Computed values

With rigid-ion Morse (force field), we obtain for SrFe2ZrO6 (P4/mmm) a volume of the unit cell (Z = 1) of 112.1 Å³.
Calculations on MgPuO4 (Cmmm) with r²SCAN yield a unit cell volume of 147.1 Å³ and a number of atoms in the cell of 12.
With r²SCAN, we obtain for Y5P (R-3m) a unit cell volume (hexagonal axes, Z = 3) of 561.9 Å³ and a volume per atom of 31.22 Å³.
Calculations on LiInTeS4 (Imma) with r²SCAN yield a cell volume (28 atoms) of 642.6 Å³.
Calculations on SrAuSi (P-6m2) with r²SCAN yield a cell volume V of 220.6 Å³, a number of formula units Z of 3 and a volume per atom of 24.51 Å³.
Calculations on C14H8Cd3N10S6 (P-1) with r²SCAN+rVV10 yield a unit cell volume (41 atoms) of 606.0 Å³.
With PET-MAD-S 1.6 (machine-learned potential), we obtain for Ag2PbGeS2Se2 (C2) a cell volume V (Z = 2) of 392.8 Å³.
With GGA-PBEsol, we obtain for MgCo5Ga4 (P4/mmm) a volume of the conventional unit cell (10 atoms) of 117.8 Å³.
Calculations on Al2Ga4P5As (P1) with r²SCAN+D3(BJ)-ATM yield a volume of the conventional unit cell (Z = 1) of 246.3 Å³.
Calculations on Hf2MoPt (Fm-3m) with LDA yield a unit-cell volume of 271.6 Å³ and a number of atoms in the cell of 16.
Calculations on Mg4Sn2SiGeO12 (R3) with MACE-MPA-0 (machine-learned potential) yield a unit-cell volume (hexagonal axes, 60 atoms) of 623.4 Å³.
With GGA-PBE, we obtain for Ru2CoNiAl4 (R-3m) a unit cell volume (hexagonal axes) of 305.0 Å³, a number of formula units Z of 3 and a volume per atom of 12.71 Å³.
Calculations on HfZrSe4 (Cmmm) with GGA-PBEsol yield a cell volume V of 307.1 Å³ and a number of formula units Z of 2.
Calculations on Li2MnGeSe4 (I-42m) with r²SCAN yield a cell volume of 380.0 Å³ and a number of atoms in the cell of 16.
Calculations on InAlSe3 (R32) with r²SCAN yield a unit cell volume (hexagonal axes) of 694.0 Å³, a number of atoms in the cell of 30 and a volume per atom of 23.13 Å³.
With SCAN, we obtain for NbMo2Al9 (Fmmm) a volume of the conventional unit cell (Z = 4) of 724.7 Å³.